compound, space group, case, functional, remark, result
Sc2MgHf, "R3m, no. 160", -, DFT-r2SCAN, -, Sc–Hf nearest-neighbor distance 3.13 angstrom; Mg–Mg nearest-neighbor distance 3.22 angstrom
SrNbRuAs2, "I-4m2, no. 119", -, DFT-r2SCAN, -, "4p orbital population per As atom (occupied states) 3.9; arsenic 4p band centre (filled states only, Fermi level at zero) -3.89 eV"
ScPtP, "F-43m, no. 216", -, WC, -, lowest optical phonon frequency at Γ (imaginary shown as negative) 197.6 cm^-1
CH3GeNO, "Pnma, no. 62", at 4 GPa, r2SCAN+D3(BJ), -, reciprocal of the direction-averaged inverse hole effective mass 2.011 m_0
Na2InBiI6, "R3, no. 146", -1% biaxial strain in the (0001) plane, DFT (LDA), -, reciprocal of the direction-averaged inverse hole effective mass 0.466 m_0
Fe2Co3Pt, "P4mm, no. 99", -, r2SCAN+rVV10, -, average DOS within approximately ±0.2 eV of the Fermi level 0.639 states/eV per atom; spin polarization near the Fermi level -62.09 %; largest local spin magnetic moment μ_spin 3.123 μ_B
Y2RuAl3, "P63/mmc, no. 194", -, DFT-r2SCAN, -, average imaginary part of the interband relative permittivity (800–2500 nm) 35
Cu2CdGeTe4, "I-42m, no. 121", "substitutional In on the Cd site (InCd), in the growth that favours it most", r2SCAN+rVV10 with HSE06 band edges, -, defect formation energy with E_F halfway between the VBM and CBM 0.29 eV
MgInAlTe4, "I-4, no. 82", "vacancy on the Al sublattice (VAl), in the growth that favours it most", r2SCAN+rVV10 with HSE06 band edges, -, formation energy at the VBM for charge state -3 6.10 eV
CaPdSi, "Pnma, no. 62", -, DFT-r2SCAN, -, absolute value of eQV_zz/h at the palladium nucleus 103 MHz; highest Pd NQR frequency 29.7 MHz; EFG tensor eigenvalue V_zz for Si 2.08 ×10²¹ V/m²; (V_xx − V_yy)/V_zz at the Si site 0.17
"non-crystalline O-Hf (33.3 at.% Hf, balance O)", -, "substitutional S on the O site (SO), mean over sites", DFT-HSE06, this method missed its lab check; a learned potential made the glass, "vertical charge transition level above the VBM, charge +1 to +2 0.67 eV; vertical trap depth below the conduction band edge for q = +1 → +2 4.96 eV; vertical charge transition level above the VBM, charge +1 to 0 3.54 eV; vertical trap depth below the conduction band edge for q = +1 → 0 2.09 eV; vertical charge transition level above the VBM, charge 0 to +1 0.58 eV; vertical trap depth below the conduction band edge for q = 0 → +1 5.06 eV"
Co2SeS3, "P-3m1, no. 164", -, r2SCAN+rVV10, -, ⟨q_Bader⟩(Co) 0.69 e; ⟨q_Bader⟩(Se) -0.12 e; ⟨q_Bader⟩(S) -0.42 e
ScV2Ru3, "P4/mmm, no. 123", -, DFT-r2SCAN, "metallic, and in good metals electrons carry most of the heat", B/G 2.15; longitudinal sound velocity 6.30 km s⁻¹; sound velocity v_T (shear mode) 3.37 km s⁻¹; v_m 3.77 km s⁻¹; Θ_D 462 K; glass limit of κ_lat 1.2 W/mK
Rb2S(110) (Fm-3m)/CsPbBr3(010) (Pnma) heterojunction, -, -, r2SCAN+rVV10 with HSE06 band edges, -, valence band offset ΔE_v (positive if lower in CsPbBr3) -0.186 eV; conduction band offset ΔE_c (positive if lower in CsPbBr3) 1.11 eV
Sn4Zn4Te3Se5, "Cmm2, no. 35", Cmm2 order with 25% unlike pairs, rev-vdW-DF2, -, E_f -0.4 eV per atom
ScMgAu4Al2, R-3m, -, DFT-r2SCAN, -, compression modulus 119 GPa